Within DFT-r2SCAN, RbB3O5 in P2_12_12_1 is found to have an electron DOS mass m_de of 0.60 mₑ, a CB effective density of states at 300 K of 1.2e+19 cm⁻³, a spacing of the two lowest CBs of 1.03 eV, an effective mass of holes of 11 mₑ, a density of states effective mass of holes of 14 mₑ and an effective density of states for holes at T = 300 K of 1.3e+21 cm⁻³.
MgPb2As2 in Cmc2_1 was studied in r2SCAN+rVV10, where its electron DOS mass m_de equals 0.83 mₑ, its CB effective density of states at 300 K equals 1.9e+19 cm⁻³, its spacing of the two lowest CBs equals 0.26 eV, its effective mass of holes equals 0.35 mₑ, its density of states effective mass of holes equals 1.2 mₑ and its effective density of states for holes at T = 300 K equals 3.4e+19 cm⁻³.
Cs2PbCdBr6 in Fm-3m was studied in r2SCAN+rVV10, where its electron DOS mass m_de equals 0.70 mₑ, its CB effective density of states at 300 K equals 1.5e+19 cm⁻³, its spacing of the two lowest CBs equals 2.52 eV, its effective mass of holes equals 0.59 mₑ, its density of states effective mass of holes equals 1.7 mₑ and its effective density of states for holes at T = 300 K equals 5.7e+19 cm⁻³.
Within DFT-r2SCAN, Sr2Zr7O16 in R-3 is found to have an electron DOS mass m_de of 11 mₑ, a CB effective density of states at 300 K of 9.2e+20 cm⁻³, a spacing of the two lowest CBs of 0.01 eV, an effective mass of holes of 3.7 mₑ, a density of states effective mass of holes of 4.1 mₑ and an effective density of states for holes at T = 300 K of 2.1e+20 cm⁻³.
Within r2SCAN+rVV10, AgGaSiSe4 in I-4 is found to have an electron DOS mass m_de of 0.23 mₑ, a CB effective density of states at 300 K of 2.7e+18 cm⁻³, a spacing of the two lowest CBs of 0.63 eV, an effective mass of holes of 1.1 mₑ, a density of states effective mass of holes of 2.7 mₑ and an effective density of states for holes at T = 300 K of 1.1e+20 cm⁻³.
Within r2SCAN+rVV10, C11H14O3S2 in P2_1 is found to have an electron DOS mass m_de of 11 mₑ, a CB effective density of states at 300 K of 9.6e+20 cm⁻³, a spacing of the two lowest CBs of 0.00 eV, an effective mass of holes of 4.2 mₑ, a density of states effective mass of holes of 4.7 mₑ and an effective density of states for holes at T = 300 K of 2.6e+20 cm⁻³.
PbGdCuSe3 in Cmcm was studied in r2SCAN+rVV10, where its electron DOS mass m_de equals 3.9 mₑ, its CB effective density of states at 300 K equals 2e+20 cm⁻³, its separation between the lowest conduction band and the next one of the same spin equals 0.04 eV, its effective mass of holes equals 1.4 mₑ, its density of states effective mass of holes equals 3.0 mₑ and its effective density of states for holes at T = 300 K equals 1.3e+20 cm⁻³.
Within DFT-r2SCAN, PbCdZnF6 in P-31c is found to have an electron DOS mass m_de of 0.63 mₑ, a CB effective density of states at 300 K of 1.2e+19 cm⁻³, a spacing of the two lowest CBs of 0.82 eV, an effective mass of holes of 1.4 mₑ, a density of states effective mass of holes of 2.1 mₑ and an effective density of states for holes at T = 300 K of 7.6e+19 cm⁻³.
Ag2CdGeTe4 in I-4 was studied in r2SCAN+rVV10, where its electron DOS mass m_de equals 0.063 mₑ, its CB effective density of states at 300 K equals 4e+17 cm⁻³, its spacing of the two lowest CBs equals 1.54 eV, its effective mass of holes equals 0.49 mₑ, its density of states effective mass of holes equals 0.78 mₑ and its effective density of states for holes at T = 300 K equals 1.7e+19 cm⁻³.
Na2Li3CoO4 in Pnnm was studied in r2SCAN+U, where its electron DOS mass m_de equals 27 mₑ, its CB effective density of states at 300 K equals 3.6e+21 cm⁻³, its separation between the lowest conduction band and the next one of the same spin equals 0.00 eV, its effective mass of holes equals 20 mₑ, its density of states effective mass of holes equals 21 mₑ and its effective density of states for holes at T = 300 K equals 2.4e+21 cm⁻³.
Within r2SCAN+rVV10, Ba5P2O2 in Ima2 is found to have an electron DOS mass m_de of 0.41 mₑ, a CB effective density of states at 300 K of 6.6e+18 cm⁻³, a spacing of the two lowest CBs of 0.21 eV, an effective mass of holes of 1.8 mₑ, a density of states effective mass of holes of 4.7 mₑ and an effective density of states for holes at T = 300 K of 2.5e+20 cm⁻³.
Ca4N2S in Cmcm was studied in DFT-r2SCAN, where its electron DOS mass m_de equals 0.49 mₑ, its CB effective density of states at 300 K equals 8.7e+18 cm⁻³, its spacing of the two lowest CBs equals 0.28 eV, its effective mass of holes equals 1.4 mₑ, its density of states effective mass of holes equals 2.2 mₑ and its effective density of states for holes at T = 300 K equals 8.1e+19 cm⁻³.
Li4CuAl3O8 in R-3m was studied in DFT-r2SCAN, where its electron DOS mass m_de equals 4.5 mₑ, its CB effective density of states at 300 K equals 2.4e+20 cm⁻³, its separation between the lowest conduction band and the next one of the same spin equals 0.20 eV, its effective mass of holes equals 1.7 mₑ, its density of states effective mass of holes equals 3.3 mₑ and its effective density of states for holes at T = 300 K equals 1.5e+20 cm⁻³.
Within r2SCAN+rVV10, RbMg4Bi2Sb in P4/mmm is found to have an electron DOS mass m_de of 0.41 mₑ, a CB effective density of states at 300 K of 6.5e+18 cm⁻³, a spacing of the two lowest CBs of 0.08 eV, an effective mass of holes of 0.54 mₑ, a density of states effective mass of holes of 1.5 mₑ and an effective density of states for holes at T = 300 K of 4.4e+19 cm⁻³.
Within DFT-r2SCAN, LiRh(CO3)2 in R-3 is found to have an electron DOS mass m_de of 12 mₑ, a CB effective density of states at 300 K of 1e+21 cm⁻³, a spacing of the two lowest CBs of 0.20 eV, an effective mass of holes of 6.9 mₑ, a density of states effective mass of holes of 16 mₑ and an effective density of states for holes at T = 300 K of 1.6e+21 cm⁻³.
Nd5Pm3N8 in R-3m was studied in DFT-r2SCAN, where its electron DOS mass m_de equals 0.37 mₑ, its CB effective density of states at 300 K equals 5.7e+18 cm⁻³, its spacing of the two lowest CBs equals 0.00 eV, its effective mass of holes equals 0.44 mₑ, its density of states effective mass of holes equals 1.2 mₑ and its effective density of states for holes at T = 300 K equals 3.4e+19 cm⁻³.
Within DFT-r2SCAN, Ba2Ta6O15(SeO3)2 in C2/m is found to have an electron DOS mass m_de of 2.7 mₑ, a CB effective density of states at 300 K of 1.1e+20 cm⁻³, a spacing of the two lowest CBs of 0.00 eV, an effective mass of holes of 3.4 mₑ, a density of states effective mass of holes of 4.2 mₑ and an effective density of states for holes at T = 300 K of 2.2e+20 cm⁻³.
AcCuOS in P4/nmm was studied in DFT-r2SCAN, where its electron DOS mass m_de equals 0.56 mₑ, its CB effective density of states at 300 K equals 1e+19 cm⁻³, its spacing of the two lowest CBs equals 0.11 eV, its effective mass of holes equals 1.3 mₑ, its density of states effective mass of holes equals 2.8 mₑ and its effective density of states for holes at T = 300 K equals 1.2e+20 cm⁻³.
NiTi2(PO4)3 in R-3c was studied in r2SCAN+U, where its electron DOS mass m_de equals 13 mₑ, its CB effective density of states at 300 K equals 1.1e+21 cm⁻³, its separation between the lowest conduction band and the next one of the same spin equals 0.00 eV, its energy separation to the opposite-spin conduction band minimum equals 0.67 eV, its effective mass of holes equals 8.5 mₑ and its density of states effective mass of holes equals 6.2 mₑ.
VO2 in Pbca was studied in r2SCAN+U, where its electron DOS mass m_de equals 0.79 mₑ, its CB effective density of states at 300 K equals 1.8e+19 cm⁻³, its separation between the lowest conduction band and the next one of the same spin equals 0.19 eV, its energy separation to the opposite-spin conduction band minimum equals 0.96 eV, its effective mass of holes equals 2.2 mₑ and its density of states effective mass of holes equals 1.8 mₑ.
Within DFT-r2SCAN, Na3Ca2RuO6 in C2/m is found to have an electron DOS mass m_de of 13 mₑ, a CB effective density of states at 300 K of 1.2e+21 cm⁻³, a separation between the lowest conduction band and the next one of the same spin of 0.00 eV, an effective mass of holes of 6.1 mₑ, a density of states effective mass of holes of 6.0 mₑ and an effective density of states for holes at T = 300 K of 3.7e+20 cm⁻³.
Rb2Li3Br5 in C2/m was studied in r2SCAN+rVV10, where its electron DOS mass m_de equals 0.37 mₑ, its CB effective density of states at 300 K equals 5.5e+18 cm⁻³, its spacing of the two lowest CBs equals 1.43 eV, its effective mass of holes equals 1.9 mₑ, its density of states effective mass of holes equals 2.5 mₑ and its effective density of states for holes at T = 300 K equals 9.8e+19 cm⁻³.
C30H30CoN4O10 in P-1 was studied in r2SCAN+rVV10, where its electron DOS mass m_de equals 3.6 mₑ, its CB effective density of states at 300 K equals 1.7e+20 cm⁻³, its separation between the lowest conduction band and the next one of the same spin equals 0.10 eV, its energy separation to the opposite-spin conduction band minimum equals 0.19 eV, its density of states effective mass of holes equals 15 mₑ and its effective density of states for holes at T = 300 K equals 1.4e+21 cm⁻³.
Within r2SCAN+rVV10, KLiTcCl6 in P-31c is found to have an electron DOS mass m_de of 12 mₑ, a CB effective density of states at 300 K of 1.1e+21 cm⁻³, a separation between the lowest conduction band and the next one of the same spin of 0.00 eV, an effective mass of holes of 12 mₑ, a density of states effective mass of holes of 9.6 mₑ and an effective density of states for holes at T = 300 K of 7.4e+20 cm⁻³.
C6H5N5 in P-1 was studied in r2SCAN+rVV10, where its electron DOS mass m_de equals 7.3 mₑ, its CB effective density of states at 300 K equals 5e+20 cm⁻³, its spacing of the two lowest CBs equals 0.02 eV, its effective mass of holes equals 16 mₑ, its density of states effective mass of holes equals 14 mₑ and its effective density of states for holes at T = 300 K equals 1.3e+21 cm⁻³.
Within r2SCAN+rVV10, rock-salt MgTe is found to have an electron DOS mass m_de of 0.53 mₑ, a CB effective density of states at 300 K of 9.6e+18 cm⁻³, a spacing of the two lowest CBs of 2.46 eV, an effective mass of holes of 0.58 mₑ, a density of states effective mass of holes of 4.1 mₑ and an effective density of states for holes at T = 300 K of 2.1e+20 cm⁻³.
La2NiSiI2 in P3m1 was studied in r2SCAN+rVV10, where its electron DOS mass m_de equals 16 mₑ, its CB effective density of states at 300 K equals 1.6e+21 cm⁻³, its spacing of the two lowest CBs equals 0.15 eV, its effective mass of holes equals 0.89 mₑ, its density of states effective mass of holes equals 2.4 mₑ and its effective density of states for holes at T = 300 K equals 9.2e+19 cm⁻³.
Within DFT-r2SCAN, Cs2SrV2O7 in C2/c is found to have an electron DOS mass m_de of 6.2 mₑ, a CB effective density of states at 300 K of 3.8e+20 cm⁻³, a spacing of the two lowest CBs of 0.00 eV, an effective mass of holes of 8.9 mₑ, a density of states effective mass of holes of 9.9 mₑ and an effective density of states for holes at T = 300 K of 7.8e+20 cm⁻³.
Within DFT-r2SCAN, Y3O3Te in R-3 is found to have an electron DOS mass m_de of 0.87 mₑ, a CB effective density of states at 300 K of 2e+19 cm⁻³, a spacing of the two lowest CBs of 0.36 eV, an effective mass of holes of 2.5 mₑ, a density of states effective mass of holes of 7.1 mₑ and an effective density of states for holes at T = 300 K of 4.7e+20 cm⁻³.
Within DFT-r2SCAN, Ca2MgAl2Si3O12 in P-1 is found to have an electron DOS mass m_de of 0.46 mₑ, a CB effective density of states at 300 K of 7.8e+18 cm⁻³, a spacing of the two lowest CBs of 1.19 eV, an effective mass of holes of 15 mₑ, a density of states effective mass of holes of 15 mₑ and an effective density of states for holes at T = 300 K of 1.5e+21 cm⁻³.
Fr2NpO2Br4 in P2_1/c was studied in r2SCAN+rVV10, where its electron DOS mass m_de equals 26 mₑ, its CB effective density of states at 300 K equals 3.4e+21 cm⁻³, its separation between the lowest conduction band and the next one of the same spin equals 0.00 eV, its density of states effective mass of holes equals 25 mₑ, its effective density of states for holes at T = 300 K equals 3.2e+21 cm⁻³ and its splitting between the top valence band and the next same-spin band equals 0.35 eV.
Within r2SCAN+rVV10, C28H26N4O6 in P-1 is found to have an electron DOS mass m_de of 5.1 mₑ, a CB effective density of states at 300 K of 2.9e+20 cm⁻³, a spacing of the two lowest CBs of 0.53 eV, an effective mass of holes of 4.0 mₑ, a density of states effective mass of holes of 7.3 mₑ and an effective density of states for holes at T = 300 K of 4.9e+20 cm⁻³.